Crystal & Space group & Theory & Calculated band gap E$_{g}$ [eV] \\
\hline
monoclinic CdHgSSe & Cm & BLYP & 0.00 \\